Calculated properties

[r2SCAN+rVV10] F-43m CdSe(110) on R-3m KErTe2(10-14): ideal work of separation = 0.572 J m-2, d_min (film–substrate) = 2.88 angstrom, interface dipole barrier = 0.790 eV